Simulation summary

ordered K$_{0.25}$Na$_{0.75}$AlGeO$_{4}$ [P2$_{1}$] by DFT-r2SCAN → m$_{e}$* (DOS) 0.45 mₑ, electron effective density of states (Nc) at room temperature 7.6e+18 cm^-3, energy difference between the first and second conduction bands 1.88 eV, effective mass of holes 14 mₑ, density of states effective mass of holes 10 mₑ, N$_{v}$ at room temperature 8.1e+20 cm^-3
BaO$_{2}$ [Cmce] by DFT-r2SCAN → m$_{e}$* (DOS) 4.5 mₑ, electron effective density of states (Nc) at room temperature 2.4e+20 cm^-3, energy difference between the first and second conduction bands 0.02 eV, effective mass of holes 6.6 mₑ, density of states effective mass of holes 6.6 mₑ, N$_{v}$ at room temperature 4.2e+20 cm^-3
LiP [P2$_{1}$2$_{1}$2$_{1}$] by DFT-r2SCAN → m$_{e}$* (DOS) 1.2 mₑ, electron effective density of states (Nc) at room temperature 3.1e+19 cm^-3, energy difference between the first and second conduction bands 0.08 eV, effective mass of holes 0.58 mₑ, density of states effective mass of holes 0.91 mₑ, N$_{v}$ at room temperature 2.2e+19 cm^-3
Cs2SnO2 [P212121] by r2SCAN+rVV10 → m$_{e}$* (DOS) 3.4 mₑ, electron effective density of states (Nc) at room temperature 1.6e+20 cm^-3, energy difference between the first and second conduction bands 0.00 eV, effective mass of holes 1.6 mₑ, density of states effective mass of holes 1.5 mₑ, N$_{v}$ at room temperature 4.6e+19 cm^-3
Rb2Ag2BaCl6 [C2/m] by r2SCAN+rVV10 → m$_{e}$* (DOS) 0.50 mₑ, electron effective density of states (Nc) at room temperature 8.7e+18 cm^-3, energy difference between the first and second conduction bands 1.58 eV, effective mass of holes 3.1 mₑ, density of states effective mass of holes 3.2 mₑ, N$_{v}$ at room temperature 1.4e+20 cm^-3
C$_{10}$H$_{12}$CdCl$_{2}$CuN$_{4}$O$_{7}$ [P$\bar{1}$] by r2SCAN+rVV10 → m$_{e}$* (DOS) 14 mₑ, electron effective density of states (Nc) at room temperature 1.3e+21 cm^-3, CB1–CB2 separation within the CBM spin channel 0.01 eV, energy of the opposite-spin conduction band minimum above the CBM 0.24 eV, density of states effective mass of holes 14 mₑ, N$_{v}$ at room temperature 1.2e+21 cm^-3
TlPr(SO4)2 [R-3] by DFT-r2SCAN → m$_{e}$* (DOS) 2.5 mₑ, electron effective density of states (Nc) at room temperature 1e+20 cm^-3, energy difference between the first and second conduction bands 0.17 eV, effective mass of holes 7.3 mₑ, density of states effective mass of holes 19 mₑ, N$_{v}$ at room temperature 2e+21 cm^-3
C$_{14}$H$_{20}$CoN$_{18}$S$_{2}$ [P$\bar{1}$] by r2SCAN+rVV10 → m$_{e}$* (DOS) 8.7 mₑ, electron effective density of states (Nc) at room temperature 6.5e+20 cm^-3, CB1–CB2 separation within the CBM spin channel 1.50 eV, energy of the opposite-spin conduction band minimum above the CBM 1.53 eV, effective mass of holes 15 mₑ, density of states effective mass of holes 10 mₑ